Computed values

r2SCAN run on lithium plutonium sulfide (Li3PuS3) [#148] finished: energy above the convex hull = 25 meV per atom, cohesive energy = 4.13 eV/atom, crystal density = 4.24 g/cm³, DFT+SOC formation energy = -1.695 eV/atom
PBEsol run on Ta2NbNi2RuB4 [#25] finished: K_0 = 290 GPa
r2SCAN run on YRu2AlC [Cmcm] finished: ε″ (interband, 0.5 eV) = 57, ε″ (interband, 0.75 eV) = 40, ε″ (interband, 1 eV) = 39, ε″ (interband, 1.25 eV) = 25, ε″ (interband, 1.5 eV) = 20, ε″ (interband, 2 eV) = 19
r2SCAN+rVV10 with HSE06 band edges run on tetragonal ZnAl2Se4(100)/cubic ZnSe(100) interface finished: valence band offset of ZnAl2Se4 with respect to ZnSe = -0.445 eV, conduction band offset of ZnAl2Se4 with respect to ZnSe = 0.442 eV
r2SCAN run on Be2SiON2 [#119] finished: atomic volume = 7.8 Å³/atom
r2SCAN run on ScNiGe [Pnma], (101) surface, no spin finished: γ_surf = 1.42 J m-2
r2SCAN+rVV10 with HSE06 band edges run on 1L-SnS supported on Sb(0001) (remark: this method failed a lab check: a barrier's change between two contacts, against spectra) finished: n-type SBH = 1.091 eV, p-type SBH = 1.047 eV
PBEsol run on In3SbSe2 [#139] finished: atomic volume = 25.4 Å³/atom